Computed values

r2SCAN+rVV10 predicts that amorphous Se0.69Sb0.19Ge0.12 (remark: a learned potential made the glass) has a harmonic heat capacity (100 K) of 0.209 J/(g K), a harmonic heat capacity (150 K) of 0.245 J/(g K), a harmonic heat capacity (200 K) of 0.262 J/(g K), a harmonic heat capacity (250 K) of 0.271 J/(g K), a harmonic heat capacity (300 K) of 0.276 J/(g K) and a harmonic heat capacity (400 K) of 0.281 J/(g K).